HSE06 hybrid DFT predicts that CaZn (Cmcm) has a DOS near E_F (about ±0.4 eV) of 0.578 states/eV per atom.

DFT-LDA gives Ca2SiTe4 (Imma, no. 74) (Imma site ordering, fraction of unlike pairs = 46%) a DOS near E_F (about ±0.4 eV) of 0.465 states/eV per atom.

SCAN+rVV10 gives Ta substituting for Nb in LaNb2Al4 (I4/mmm) (1 in 8) a DOS near E_F (about ±0.4 eV) of 0.684 states/eV per atom.

HLE17 predicts that ordered Hf0.5Ti1.5Sn (P-6m2, no. 187) has a DOS near E_F (about ±0.4 eV) of 0.955 states/eV per atom.

r2SCAN meta-GGA predicts that Rh3Sn (Fmmm, no. 69) has a DOS near E_F (about ±0.4 eV) of 1.050 states/eV per atom.

DFT (PBEsol) gives FePt4Pd3 (I4/mmm) (remark: doubtful) a DOS near E_F (about ±0.4 eV) of 1.129 states/eV per atom.

MS-B86bl gives Ni8B3C (P422, no. 89) a DOS near E_F (about ±0.4 eV) of 0.616 states/eV per atom.

DFT (PBEsol) predicts that a neutral barium-site vacancy in BaPt2P2 (I4/mmm, no. 139) (25-atom supercell) has a DOS near E_F (about ±0.4 eV) of 0.409 states/eV per atom.

r2SCAN meta-GGA gives a neutral hydrogen interstitial defect in ordered AgTe0.5S0.5 (Cmc21, no. 36) (32-atom supercell) a DOS near E_F (about ±0.4 eV) of 0.168 states/eV per atom.

DFT (PBEsol) predicts that Sr5CaAg4Hg2 (C2/m, no. 12) (lattice fixed to that of Sr5CaAg4Zn2) has a DOS near E_F (about ±0.4 eV) of 0.711 states/eV per atom.

HSE06 hybrid DFT predicts that BaCaIr2N2 (P-4m2, no. 115) has a DOS near E_F (about ±0.4 eV) of 0.212 states/eV per atom.

r2SCAN meta-GGA gives sigma-Ta2Al ([100] axis strained by +1%, remaining dimensions unchanged) a DOS near E_F (about ±0.4 eV) of 0.582 states/eV per atom, a strain-induced change in total energy of 1.741 meV per atom and a uniaxial stress σ (positive in tension) of 3.324 GPa.

DFT (PBEsol) gives a tin-for-arsenic substitution (next to 2 Hf and 4 La) in La4HfAs5 (I4, no. 79) (1 in every 15 substituted) a DOS near E_F (about ±0.4 eV) of 0.256 states/eV per atom.

r2SCAN+SOC predicts that a phosphorus-for-carbon substitution (site 1 of 2) in Zr8Al2C3N3 (P-3m1, no. 164) (1 in every 9 substituted) has a DOS near E_F (about ±0.4 eV) of 0.292 states/eV per atom.

TM predicts that a ruthenium-for-iron substitution in Fe2Si3 (P-3m1, no. 164) (1 in every 18 substituted) has a DOS near E_F (about ±0.4 eV) of 0.613 states/eV per atom.

HISS gives a mercury-for-indium substitution (12-fold site) in LaFeIn5 (P4/mmm, no. 123) (1 in every 20 substituted) (remark: not the ground state; doubtful: the cells may be in different spin or electronic states, so their differences needn't come from the stated change) a DOS near E_F (about ±0.4 eV) of 0.382 states/eV per atom, a spin polarisation near the Fermi level of 0.13 %, a total magnetic moment per cell of 10.74 μB and a maximum site-projected spin moment of 2.999 μB.

WC predicts that Ta3W2Mo (Cmmm, no. 65) has a DOS near E_F (about ±0.4 eV) of 0.672 states/eV per atom.

PBEsol+SOC gives KUCuTe3 (Cmcm, no. 63) a DOS near E_F (about ±0.4 eV) of 0.925 states/eV per atom, a maximum site-projected spin moment of 1.714 μB and a maximum absolute site-resolved orbital moment m_orb of 2.500 μB.

vdW-DF2 gives a sulfur-for-oxygen substitution (site 4 of 4) in Ba2V5O9 (P4/mmm, no. 123) (1 in every 18 substituted) a DOS near E_F (about ±0.4 eV) of 0.423 states/eV per atom.

r2SCAN-L predicts that LaRh2PtB (P4/mmm, no. 123) has a DOS near E_F (about ±0.4 eV) of 0.242 states/eV per atom.

HSE06 hybrid DFT gives EuMg2Ag (Cmcm, no. 63) a DOS near E_F (about ±0.4 eV) of 0.490 states/eV per atom, a spin polarisation near the Fermi level of 5.96 %, a highest Γ-point phonon frequency of the simulation cell of 218.3 1/cm and a maximum site-projected spin moment of 7.018 μB.

DFT (PBEsol) gives SrCu2Al3 (Cmcm) a DOS near E_F (about ±0.4 eV) of 0.246 states/eV per atom.

r2SCAN meta-GGA predicts that ZrTiCoNiGe2 (Pm) has a DOS near E_F (about ±0.4 eV) of 0.669 states/eV per atom and a ΔE_mix vs. Pmc21 Zr2CoNiGe2 and Pmc21 Ti2CoNiGe2 of 16.34 meV per atom.

r2SCAN+rVV10 gives C26H12Cl4GaS14 (P21/m, no. 11) (remark: doubtful: the average over energy may be far from the value at the Fermi level itself, and can even change the other way) a DOS near E_F (about ±0.4 eV) of 0.054 states/eV per atom.

LDA (VWN) predicts that Cu7Ge (Fm-3m, no. 225) (remark: doubtful) has a DOS near E_F (about ±0.4 eV) of 0.312 states/eV per atom.

MS-PBEl predicts that Ti4PdCu (Cmmm, no. 65) has a DOS near E_F (about ±0.4 eV) of 0.693 states/eV per atom.

DFT (PBEsol) predicts that CdPbSnSe2Te (Imm2, no. 44) (remark: doubtful: it relaxed to a cell whose proportions differ from the given one's by over 8%) has a DOS near E_F (about ±0.4 eV) of 0.139 states/eV per atom, a highest Γ-point phonon frequency of the simulation cell of 141.8 1/cm and a ΔE_mix vs. Immm Pb2SnSe2Te and Immm Cd2SnSe2Te of 11.60 meV per atom.

DFT (PBEsol) predicts that a thallium-for-rubidium substitution (site 1 of 2) in Rb2LiVCl6 (R-3m, no. 166) (1 in every 8 substituted) has a DOS near E_F (about ±0.4 eV) of 0.401 states/eV per atom, a spin polarisation near the Fermi level of 100 %, a total magnetic moment per cell of 8 μB and a maximum site-projected spin moment of 1.805 μB.

r2SCAN meta-GGA predicts that BaIr2BP (I4mm, no. 107) has a DOS near E_F (about ±0.4 eV) of 0.257 states/eV per atom.

r2SCAN meta-GGA gives Zr7TaC4 (P3m1, no. 156) a DOS near E_F (about ±0.4 eV) of 0.741 states/eV per atom and a ΔE_mix vs. P-3m1 Zr2C and P-3m1 Ta2C of 23.39 meV per atom.

DFT (PBEsol) gives A15 Nb3Pt (Pm-3n) (remark: doubtful) a DOS near E_F (about ±0.4 eV) of 1.086 states/eV per atom.

HSE12s predicts that Pd3Cu13 (Amm2, no. 38) has a DOS near E_F (about ±0.4 eV) of 0.202 states/eV per atom.